Mg2Nb2CSe2Cl2 (P-3m1, No. 164) by optB86b-vdW => exfoliation energy per unit area 17.9 meV/Å²
CaMgAsI (R-3m) by r²SCAN+rVV10 => exfoliation energy per unit area 11.9 meV/Å², E_exfol/atom 25 meV atom⁻¹, exfoliation energy E_exf referenced to a more stable stacking sequence 12.2 meV/Å²
Zn3In2Se6 (P3m1) by r²SCAN+rVV10 => exfoliation energy per unit area 52.5 meV/Å², E_exfol/atom 67 meV atom⁻¹, exfoliation energy E_exf referenced to a more stable stacking sequence 57.2 meV/Å², monolayer DOS at EF 0.21 per eV per atom, single-layer band overlap 0.47 eV
TlTaOBr4 (C2) by r²SCAN+rVV10 => exfoliation energy per unit area 15.2 meV/Å², E_exfol/atom 65 meV atom⁻¹, monolayer E_vac − E_VBM 6.88 eV